Simulation summary

triclinic Al2BaO6Zr (P-1) by PET-MAD, harmonic, on a structure that the potential relaxed and DFT didn't → MLIP ratio of the top to the bottom of the first phonon gap (1 if gapless) 1.06, zero-point vibrational energy (ZPVE) from a machine-learning interatomic potential 73.2 meV per atom, S_vib (298 K, MLIP) 190 J/(mol K)